{"compound": "La6MoO12", "space_group": "R-3", "system": "at 300 K", "method": "DFT (r2SCAN)", "median free path (heat carriers) [nm]": 42, "median speed (heat carriers) [km/s]": 2.7, "median lifetime (heat carriers) [ps]": 12}